Computed values

According to DFT-PBE, FeSnF5 [P-1] has a cell volume (Z = 2) of 233.7 Å³.
At the DFT-r2SCAN level, trigonal hafnium aluminum niobium nitride (HfAlNbN3) [P3m1] shows a cell volume (6 atoms) of 62.20 Å³ and a volume per atom of 10.37 Å³.